Calculations on InGa₂P₃ [Imm2] with PET-OMAD-S (machine-learned potential) yield a lowest zone-center optical phonon frequency (negative if imaginary) of 70.74 cm⁻¹, a coefficient of linear expansion at 300 K averaged over the three principal axes of 5.137 ×10⁻⁶ K⁻¹, a mean Gruneisen parameter ⟨γ⟩ (300 K) of 0.666, a heat capacity at 300 K under constant pressure of 133.80 J/(mol K) and an entropy S at T = 298.15 K of 175.74 J/(mol K). With r2SCAN meta-GGA, we obtain for TiIn [P4/mmm] a lowest zone-center optical phonon frequency (negative if imaginary) of 172.5 cm⁻¹, a coefficient of linear expansion at 300 K averaged over the three principal axes of 11.09 ×10⁻⁶ K⁻¹, a mean Gruneisen parameter ⟨γ⟩ (300 K) of 1.686, a heat capacity at 300 K under constant pressure of 49.02 J/(mol K) and an entropy S at T = 298.15 K of 67.24 J/(mol K). With DFT (PBEsol), we obtain for MgAg₂GeS₄ [P4̄2m] a lowest zone-center optical phonon frequency (negative if imaginary) of 25.48 cm⁻¹, a coefficient of linear expansion at 300 K averaged over the three principal axes of 2.997 ×10⁻⁶ K⁻¹, a mean Gruneisen parameter ⟨γ⟩ (300 K) of 0.336, a heat capacity at 300 K under constant pressure of 181.44 J/(mol K) and an entropy S at T = 298.15 K of 273.76 J/(mol K). Calculations on GeSi₅ [Cmc2₁] with r2SCAN meta-GGA yield a lowest zone-center optical phonon frequency (negative if imaginary) of 55.28 cm⁻¹, a coefficient of linear expansion at 300 K averaged over the three principal axes of 2.453 ×10⁻⁶ K⁻¹, a mean Gruneisen parameter ⟨γ⟩ (300 K) of 0.387, a heat capacity at 300 K under constant pressure of 122.70 J/(mol K) and an entropy S at T = 298.15 K of 129.96 J/(mol K). With r2SCAN meta-GGA, we obtain for In₃AlAs₂P₂ [Fmm2] a lowest zone-center optical phonon frequency (negative if imaginary) of 68.59 cm⁻¹, a coefficient of linear expansion at 300 K averaged over the three principal axes of 4.698 ×10⁻⁶ K⁻¹, a mean Gruneisen parameter ⟨γ⟩ (300 K) of 0.648, a heat capacity at 300 K under constant pressure of 182.24 J/(mol K) and an entropy S at T = 298.15 K of 256.40 J/(mol K). With r2SCAN meta-GGA, we obtain for CrN [P6̄m2] a lowest zone-center optical phonon frequency (negative if imaginary) of 591.7 cm⁻¹, a coefficient of linear expansion at 300 K averaged over the three principal axes of 5.951 ×10⁻⁶ K⁻¹, a CTE perpendicular to c at 300 K of 6.662 ×10⁻⁶ K⁻¹, an α_c at 300 K of 4.528 ×10⁻⁶ K⁻¹, a mean Gruneisen parameter ⟨γ⟩ (300 K) of 1.909 and a heat capacity at 300 K under constant pressure of 35.38 J/(mol K). Experiment gives CrN (Fm-3m) a linear thermal expansion coefficient of 9.4 10⁻⁶/K (film, industrial PVD coating), a linear thermal expansion coefficient of 9.4 10⁻⁶/K (film, arc evaporation PVD coating) and a heat capacity of 11 cal/(mol K) (298 K). Calculations on GeSi₃ [P2/m] with r2SCAN meta-GGA yield a lowest zone-center optical phonon frequency (negative if imaginary) of 85.61 cm⁻¹, a coefficient of linear expansion at 300 K averaged over the three principal axes of 3.851 ×10⁻⁶ K⁻¹, a mean Gruneisen parameter ⟨γ⟩ (300 K) of 0.635, a heat capacity at 300 K under constant pressure of 82.56 J/(mol K) and an entropy S at T = 298.15 K of 84.88 J/(mol K). With r2SCAN meta-GGA, we obtain for V3Te [Pm-3n] a lowest zone-center optical phonon frequency (negative if imaginary) of 119.4 cm⁻¹, a coefficient of linear expansion at 300 K averaged over the three principal axes of 8.385 ×10⁻⁶ K⁻¹, a mean Gruneisen parameter ⟨γ⟩ (300 K) of 1.831, a heat capacity at 300 K under constant pressure of 93.36 J/(mol K) and an entropy S at T = 298.15 K of 105.36 J/(mol K).